Crystal; Space group; System; Functional; Remark; Result
Y8NSe3S3; R-3m, no. 166; -; r²SCAN; -; "average QTAIM atomic volume of Y 18.1 Å3; average QTAIM atomic volume of N 18.1 Å3; average QTAIM atomic volume of Se 32.2 Å3; average QTAIM atomic volume of S 28.2 Å3"
CoRh2Pt3; P21/m; -; r²SCAN; -; net magnetic moment μ 0.81 μ_B/atom
TiSn2O4; P42/mbc; Al on Ti's site; r2SCAN with HSE06 band edges; further charges may be stable; "(0/-1) defect level above the top of the valence band 0.27 eV; (0/-1) defect level below the bottom of the conduction band 1.69 eV"
Ba2NiO4; I4/mmm, no. 139; -; r²SCAN; -; net magnetic moment μ 0.11 μ_B/atom